Simulation summary

Ba2ZnGeN [P21/m] by r²SCAN+rVV10 => number of electrons in occupied 4p states per Ge atom 3.8, occupied Ge 4p band center relative to the Fermi level -1.09 eV, number of electrons in occupied 2p states per N atom 4.7, occupied N 2p band center relative to the Fermi level -1.54 eV
triclinic Cs6Fe3Br14 [No. 1] by r²SCAN+U+rVV10 => conduction-band density-of-states effective mass 5.6 m₀, effective density of states for electrons at T = 300 K 3.3e+20 per cm³, energy of the next same-spin conduction band above the lowest conduction band 0.00 eV, opposite-spin CB edge relative to the overall CB minimum 0.65 eV, mh 28 m₀, m*_DOS,h 6.6 m₀